Computed values

1. Ca5Mg (P-6m2): DFT-HSE06 formation energy 0.04 eV atom⁻¹
2. Ti4ZrTe10 (P-3m1): r2SCAN+rVV10 (remark: doubtful: it includes the strain energy of another functional's geometry) formation energy -0.87 eV atom⁻¹
3. SrPdAl3 (Pnma): DFT-r2SCAN formation energy -0.54 eV atom⁻¹
4. PbSn2HgTe4 (P2/m): r2SCAN+SOC formation energy -0.23 eV atom⁻¹
5. In2Mo3O12 (C2/c): DFT-r2SCAN formation energy -1.99 eV atom⁻¹
6. CsLiNiF6 (P312): DFT-HSE06 formation energy -2.32 eV atom⁻¹
7. PaO(CO3)(OH) (P21): r2SCAN+rVV10 formation energy -2.33 eV atom⁻¹
8. MgMo2O4 (Fd-3m): r2SCANh formation energy -2.13 eV atom⁻¹
9. Mn2CoPtN (P4/mmm): DFT-r2SCAN formation energy -0.47 eV atom⁻¹
10. MgSc2N (R-3m): MS2 formation energy -1.03 eV atom⁻¹
11. Pd2S3 (Pmmn), 2D sheet, 1 layer thick: MS-B86bl (remark: doubtful: it includes the strain energy of another functional's geometry) formation energy -0.26 eV atom⁻¹
12. CaAu2Zn2 (I4/mmm): DFT-r2SCAN formation energy -0.55 eV atom⁻¹
13. La8Ag2Al (C2/m): DFT-r2SCAN formation energy -0.17 eV atom⁻¹
14. Sc4AsP2Bi (P2/m): DFT-HSE06 formation energy -1.42 eV atom⁻¹
15. Na2SrCdCl6 (Fm-3m): MACE-MPA-0 (machine-learned potential) formation energy -1.72 eV atom⁻¹
16. Ta4NbN5 (P-6m2): OFR2 formation energy -1.40 eV atom⁻¹
17. AgCoTeO6 (Cc): r2SCAN+U formation energy -0.84 eV atom⁻¹
18. Sr2InSe4 (P-1): r2SCAN+rVV10 formation energy -1.58 eV atom⁻¹
19. YNbO3 (Pnma): DFT-r2SCAN formation energy -3.31 eV atom⁻¹
20. orthorhombic InVO4: PBE+D3 formation energy -2.05 eV atom⁻¹
21. InAlSe2S (C2/m): r2SCAN+rVV10 formation energy -0.89 eV atom⁻¹
22. CaScGaO4 (R3m): DFT-r2SCAN formation energy -2.92 eV atom⁻¹
23. Ta2WAl9 (Fmmm): optB88-vdW formation energy -0.26 eV atom⁻¹
24. KFeInH6 (P312): DFT-r2SCAN formation energy -0.07 eV atom⁻¹